Computed values

Ba2AgAuO4 [C2/m]
functional: HSE06
conventional cell volume: 286.5 Å³
number of atoms in the cell: 16

tetragonal O6 Pb2 Sn1 Ti1 [P4/mmm, #123]
functional: r2SCAN
conventional cell volume: 129.1 Å³
number of formula units Z: 1
volume per atom: 12.91 Å³

tetragonal Al1 As1 B2 P2 [I4̄m2, #119]
functional: PBEsol
conventional cell volume (Z = 2): 180.0 Å³

triclinic ordered Cs₀.₂₅Rb₀.₇₅Hg [P1, #1]
functional: HSE06
conventional cell volume (8 atoms): 380.6 Å³

trigonal ordered Cd₀.₅Mg₀.₅S₀.₂₅Se₀.₇₅ [P3m1, #156]
functional: LDA
conventional cell volume (8 atoms): 202.7 Å³

rhombohedral Ca1 La1 P1 Te1 [R3m, #160]
functional: PBEsol
conventional cell volume (hexagonal axes, 12 atoms): 346.5 Å³

tetragonal Nb1 Te4 Tl3 [I4̄2m, #121]
functional: r2SCAN+rVV10
conventional cell volume: 623.5 Å³
number of formula units Z: 2

monoclinic C₂H₆BaN₈O₄ [C2/c, #15]
functional: r2SCAN+rVV10
conventional cell volume (Z = 4): 831.6 Å³